Calculated properties

| crystal | space group | theory | density of states within about 0.2 eV of the Fermi level [states/eV per atom] | Drude plasma energy (mean over directions) [eV] | resistivity times mean free path, ρλ (mean over directions) [10⁻¹⁶ Ω m²] |
|---|---|---|---|---|---|
| Ca$_3$InO | Pm$\bar{3}$m | r2SCAN meta-GGA | 0.650 | 3.844 | 15.61 |